Calculated properties

- In5AgSc6 in Cmmm, No. 65: DFT (r2SCAN) nearest neighbours (Sc–In) 3.05 Å, nearest neighbours (Sc–Ag) 3.08 Å
- (110)-oriented BeZn11Mg4S16 surface in I-42m, No. 121: DFT (r2SCAN) surface energy 0.57 J/m²
- MoN (10-10) [P63mc] grown on VFeSb (100) [F-43m]: r²SCAN+rVV10 shortest distance across 1.99 Å, interface dipole 0.37 eV
- (100)-oriented GaBa surface in I4/mmm, No. 139, 14.6 Å thick film: rVV10+SOC density of states within about 0.2 eV of the Fermi level 1.020 states/eV per atom
- (0001)-oriented ZnTi3B4 surface in P-6m2, No. 187, slab: large: RPBE adsorption energy of CO by RPBE -2.768 eV
- Ba4SbPO in I4mm, holes: HSE06 + spin-orbit coupling Seebeck coefficient at 600 K (doping 1e+18 per cm³) 490 μV/K, Seebeck coefficient at 600 K (doping 1e+19 per cm³) 296 μV/K, Seebeck coefficient at 600 K (doping 1e+20 per cm³) 136 μV/K, Seebeck coefficient at 600 K (doping 1e+21 per cm³) 66 μV/K
- Ca3SbP in Pmma: r²SCAN+rVV10 interband onset 1.28 eV, sunlight absorbed by an opaque piece 68 %, daylight through a 10 nm film 43 %, width of hyperbolic range 0.00 eV, mean interband ε2 from 800 to 2500 nm 0.61
- Ga4Au3Ca2Ge in P-4m2, No. 115: DFT (r2SCAN) permittivity at 633 nm (ε1) -10, permittivity at 633 nm (ε2) 17
- HfBi2BaO6 in R3, No. 146: hybrid DFT (HSE06) calculated band gap 4.09 eV
- Al3NP2 in Imm2, No. 44, nitrogen-site germanium, sublattice concentration 1/9: optB86b-vdW (remark: doubtful) net spin moment of the cell 0.001 μB, largest spin moment on one atom 0.000 μB
- Tl2Fe(SO4)2·6H2O in P21/c: r²SCAN+U bulk over shear modulus 3.15, longitudinal sound speed 3.24 km/s, transverse sound speed 1.53 km/s, mean sound speed 1.72 km/s, Debye temperature 230 K, minimum lattice thermal conductivity 0.71 W/(m K)
- Sr3B2S6 in C2/c, Si on B's site, in the growth that favours it most: r²SCAN with HSE06 band edges formation energy with Fermi level in mid gap 1.74 eV
- PdMg2Si2 in P4/mbm, No. 127: DFT (r2SCAN) shear modulus 27.4 GPa, Young's modulus 75.3 GPa, Poisson ratio 0.37, density 4.19 g/cm³, hydrostatic bulk modulus 96.8 GPa, universal anisotropy index 7.3
- ordered Ga0.8Al0.2P0.8Sb0.2 in Imm2, No. 44: DFT (PBEsol) volume 21.7 Å³ per atom
- Ti2CoO5 in C2/c, No. 15: r²SCAN+U electrons per atom (filled shells, Co 3d) 7.2, band centre from the valence band top (filled shells, Co 3d) -2.77 eV, electrons per atom (filled shells, Ti 3d) 1.9, band centre from the valence band top (filled shells, Ti 3d) -4.20 eV, electrons per atom (filled shells, O 2p) 5.0, band centre from the valence band top (filled shells, O 2p) -3.51 eV
- RaGaBO3F2 in P63/m, No. 176: DFT (r2SCAN) mean Bader basin volume (Ra) 26.0 Å³, mean Bader basin volume (Ga) 7.6 Å³, mean Bader basin volume (B) 1.5 Å³, mean Bader basin volume (O) 14.1 Å³, mean Bader basin volume (F) 13.7 Å³
- BaSr3In6Ga2Ge15 in R3, (01-12) surface: DFT (r2SCAN) (remark: may be polar) surface energy 0.71 J/m²
- Ca2AgNi2V2O12As in P21/c, No. 14, temperature: 300: r²SCAN+U share of the heat-carrying phonons' scattering that is by four-phonon collisions at 300 K by the Boltzmann equation in r2SCAN+U 13.0 %, free path beyond which half of the heat is carried at 300 K by the Boltzmann equation in r2SCAN+U 6.1 nm
- SnHfS2Se2 in Cm, No. 8: r²SCAN+D3(BJ) mean distance from the Hf site to its 6 nearest neighbours 2.621 Å
- L12 CrPt3 in Pm-3m: r²SCAN+rVV10 (remark: the magnetic order is undecided) largest atomic moment 3.04 μB, magnetisation 0.58 T, size of the spin polarisation at Fermi level 55 %, lead of parallel spins over the best other order 2 meV per magnetic atom [lab value: ordered moment = 2.22 μB (for Cr, 300 K, ordered alloy), saturation moment per atom = 0.545 μB (Cu3Au type, 0 K, ordered state)]
- amorphous Si85Mg15 oxynitride with 33% N: a learned potential density 2.637 g/cm³, number density 79.226 atoms/nm³, mean coordination of the cations 4.097
- Au2MgF8 in C2/m, No. 12, nanosheet, 2-layer slab: PET-MAD-S 1.6+D3(BJ) (machine-learned potential) cleavage energy 0.43 J/m²
- Cs2MgBe2Se4 in C2/m: r²SCAN+rVV10 energy above hull 38 meV/atom, cohesive energy 3.68 eV/atom, density 4.58 g/cm³
- chalcopyrite BeSiAs2: r²SCAN + spin-orbit coupling undoped conductivity over relaxation time (600 K) 5.1e-05 ×10¹⁸ per Ω m s, undoped conductivity over relaxation time (900 K) 0.0056 ×10¹⁸ per Ω m s
- GaPtSc in P-62m, No. 189: DFT (r2SCAN) states at Fermi level with spin-orbit coupling 0.59 per eV per atom
- BaSn2Bi3 in Pmmn: r²SCAN+rVV10 reflectance (450 nm) 60 %, reflectance (550 nm) 59 %, reflectance (633 nm) 57 %, reflectance (650 nm) 58 %
- Pt12PdRh3 in P4/mmm, No. 123: r²SCAN + spin-orbit coupling magnetic anisotropy constant -1.17 MJ/m³, magnetic anisotropy energy -0.59 meV per magnetic atom, spin magnetisation 0.34 T
- CoCaO3 in P-1, No. 2: r²SCAN+U electron density of states mass 14 m_e, effective density of conduction states at 300 K 1.3e+21 per cm³, distance to the next conduction band of its spin 0.00 eV, hole mass 5.2 m_e, hole density of states mass 7.2 m_e, effective density of valence states at 300 K 4.8e+20 per cm³
- Au2Nb3 in I4/mmm, No. 139: PBEsol + spin-orbit coupling superconducting gap 0.13 meV, gap spread 66 %, London penetration depth 56 nm, coherence length 450 nm, Sommerfeld coefficient with phonon enhancement 12 mJ/(K² mol of formula units), states of both spins at Fermi level 0.69 per eV per atom
- NiGeO3 in R-3, No. 148: r²SCAN+U volume 9.6 Å³ per atom
- rock-salt MgSe in Fm-3m: PET-OMat-S (machine-learned potential) volume 20.9 Å³ per atom
- Ba2CuO2F2 in I4/mmm: r²SCAN and HSE06 strongest infrared line 529 cm-1, strongest infrared line's intensity 948 km/mol, total infrared intensity 3011 km/mol, highest polar longitudinal frequency 600 cm-1